cubic Y$_6$Mg$_{23}$ (Fm-3m)
functional: r²SCAN
wavelength of the dip in R(λ): 630 nm
minimum reflectance of the dip: 63 %

baddeleyite (zirconium oxide), (Si$_{Zr}$–Ga$_{Zr}$) defect complex
functional: HSE06
remark: some electrons of Ga_Zr–Si_Zr(-3) may be the host's own; the host may rearrange around Ga_Zr–Si_Zr(-3); a level of Ga_Zr–Si_Zr may be missing
(−/3−) CTL above the VBM: 5.12 eV

cubic nickel cobalt sulphide(110) surface (Fd-3m), S-terminated, with Co beneath
functional: r²SCAN
workfunction: 5.33 eV

monoclinic Sc$_4$N (C2/c)
functional: r²SCAN
Sc 3d PDOS at E$_F$ (states/eV/Sc atom): 0.94
N 2p PDOS at E$_F$ (states/eV/N atom): 0.047

hexagonal magnesium monosulfide (P6$_3$mc)
functional: r²SCAN
lattice vibrational free energy at 50 K: 46 meV per atom
lattice vibrational free energy at 100 K: 44 meV per atom
lattice vibrational free energy at 200 K: 31 meV per atom
lattice vibrational free energy at 298 K: 10 meV per atom
lattice vibrational free energy at 600 K: -97 meV per atom
lattice vibrational free energy at 1000 K: -296 meV per atom

cubic NbAl$_{10}$ (Fd-3m)
functional: r²SCAN
bare plasma frequency ω$_{pl}$: 2.24 eV
RMS Fermi velocity: 2.77 ×10⁵ m/s
ρ$_0$ × λ: 31.4 ×10⁻¹⁶ Ω m²

double perovskite Ba2MgUO6, neutral interstitial hydrogen, simulation box of 40 atoms
functional: r²SCAN
net spin magnetic moment per cell: 1 Bohr magnetons
largest atomic spin magnetic moment: 0.605 Bohr magnetons

trigonal Ti$_2$V$_4$O$_9$ (P-3c1)
functional: HSE06
cutoff MFP giving half of the total lattice thermal conductivity at 300 K by the BTE with the HSE06 hybrid functional: 55.6 nm
HSE06-BTE ratio of four-phonon to total scattering for heat-conducting modes at T = 300 K: 2.7 %

rock-salt magnesium monoxide (Fm-3m), Ti$_{i}$ diffusion, net charge +4
functional: r²SCAN
remark: In r2SCAN another form that isn't compact lies up to 0.3 eV below the one that the barrier counts from
migration barrier for 3D percolation: 2.43 eV

monoclinic RbVO$_2$(SO$_4$)·3H$_2$O (P2$_1$), holes
functional: r2SCAN+SOC
remark: The holes are so heavy that they may hop rather than move in bands, which the calculation assumes
maximum S²σ/τ at 300 K: 2.4 ×10¹⁰ W/(m K² s)
maximum S²σ/τ at 600 K: 2.5 ×10¹⁰ W/(m K² s)
maximum S²σ/τ at 900 K: 2.5 ×10¹⁰ W/(m K² s)

tetragonal BaGaAl (P4/nmm)
functional: r²SCAN
bulk modulus B: 27 GPa

tetragonal ZnAu$_2$F$_8$ (P4/mcc)
functional: r²SCAN
principal component of the electric field gradient at the zinc site: 1.37 ×10²¹ V/m²
(V$_{xx}$ − V$_{yy}$)/V$_{zz}$ at the Zn site: 0.00
absolute value of the nuclear quadrupole coupling constant of zinc: 4.04 MHz
frequency of the uppermost Zn NQR line: 1.21 MHz
principal component of the electric field gradient at the fluorine site: 22.2 ×10²¹ V/m²
(V$_{xx}$ − V$_{yy}$)/V$_{zz}$ at the F site: 0.20

tetragonal YNi$_2$P$_2$ (P4/nmm), using the YIr$_2$P$_2$ cell parameters
functional: HSE06
calculated band-gap energy: 0.00 eV

GdV$_{0.125}$Al$_{0.875}$O$_3$ (Pnma), statistically disordered mixed crystal
functional: r2SCAN+U
average magnitude of the local Gd spin moment (atomic spheres): 6.86 Bohr magnetons
average magnitude of the local V spin moment (atomic spheres): 1.46 Bohr magnetons

trigonal CaAs$_2$O$_6$ (P-31m), Cl$_{O}$
functional: r2SCAN with HSE06 band edges
(+/0) CTL above the VBM: 4.50 eV
(+/0) CTL below the CBM: 1.21 eV
(0/−) CTL above the VBM: 4.63 eV
(0/−) CTL below the CBM: 1.08 eV

monoclinic RbYTe$_2$O$_8$ (C2/c)
functional: r²SCAN
energy separation between the two highest valence bands: 0.00 eV

monoclinic C$_{15}$H$_{11}$I$_2$MnN$_3$ (C2/c)
functional: r2SCAN+rVV10
energy above the convex hull: 183 meV per atom
crystal binding energy relative to isolated atoms: 5.15 eV atom⁻¹
crystallographic density D$_x$: 2.31 g/cm3
DFT+SOC formation energy: -0.081 eV atom⁻¹

rhombohedral Tl$_6$CoCl$_8$ (R-3m)
functional: r2SCAN+U+rVV10
chlorine 3p band centre (filled states only, valence band top at zero): -2.34 eV

rhombohedral La$_6$PtO$_{12}$ (R-3)
functional: HSE06
high-frequency dielectric constant: 5.47
optical index n: 2.34
n$_{max}$ − n$_{min}$: 0.114
reflectivity below the band gap: 0.161
electronic polarizability α$_e$: 43.6 Å³ per formula unit

monoclinic C$_{34}$H$_{24}$S$_2$ (C2/c)
functional: LDA
remark: doubtful: it includes the strain energy of another functional's geometry
heat of formation: 0.04 eV atom⁻¹

MgRh on Si(111)
functional: r2SCAN with HSE06 band edges
remark: this method failed its lab check
electron barrier height: 0.44 eV
hole barrier height: 0.68 eV

beta-Ga2O3 (C2/m), Zn on Ga's site next to interstitial H
functional: PBE0
association energy (energy released on pairing) for (Zn$_{Ga}$-H$_{i}$)$^{+}$ from Zn$_{Ga}^{0}$ + H$_{i}^{+}$: 0.42 eV
association energy (energy released on pairing) for (Zn$_{Ga}$-H$_{i}$)$^{0}$ from Zn$_{Ga}^{-}$ + H$_{i}^{+}$: 0.74 eV

Cu(BF4)2 (C2/m)
functional: r2SCAN+rVV10
bulk modulus B: 18 GPa

brannerite-type zinc metavanadate (C2/m), neutral Vac$_{V}$, V-rich
functional: r²SCAN
energy of formation: 11.56 eV

tetragonal Ba$_2$ZnF$_6$ (I4/mmm)
functional: r²SCAN
cell volume per atom: 15.1 Å³ per atom

MgSn3C4N8 (R-3m)
functional: PBEsol
Debye temperature Θ$_D$ from the average sound velocity: 347.6 K

rhombohedral Ti$_3$Se (R-3c)
functional: PBEsol
calculated band-gap energy: 0.00 eV

Sb2Te (Cmcm)
functional: PBEsol+SOC
superconducting gap parameter Δ: 0.69 meV
relative spread of the superconducting gap: 23 %
London length λ$_L$: 37 nm
ξ: 170 nm
renormalized Sommerfeld coefficient γ$_0$(1 + λ$_{ep}$): 7.4 mJ/(K² mol of formula units)
Fermi-level density of states g(E$_F$) summed over spin: 0.56 per eV per atom

tetragonal La$_2$FeGa$_{10}$ (I4/mmm)
functional: r²SCAN
elastic stiffness C11: 116 GPa
elastic stiffness C12: 50.6 GPa
elastic stiffness C13: 59.9 GPa
elastic stiffness C33: 133 GPa
elastic stiffness C44: 41.0 GPa
elastic stiffness C66: 27.0 GPa

triclinic C$_{22}$H$_{18}$N$_4$O$_4$ (P-1)
functional: HSE06
calculated band-gap energy: 2.33 eV

CuO (P42/mmc)
functional: PET-MAD-S 1.6 (machine-learned potential)
wavenumber of the lowest-lying optical phonon at the Brillouin zone centre (negative if imaginary): 170.2 1/cm

tetragonal NbCoIrGa (I-4m2)
functional: r²SCAN
absolute value of the nuclear quadrupole coupling constant of cobalt: 60.8 MHz
frequency of the uppermost Co NQR line: 13.0 MHz
principal component of the electric field gradient at the gallium site: 3.79 ×10²¹ V/m²
(V$_{xx}$ − V$_{yy}$)/V$_{zz}$ at the Ga site: 0.00
absolute value of the nuclear quadrupole coupling constant of gallium: 15.7 MHz
frequency of the uppermost Ga NQR line: 7.83 MHz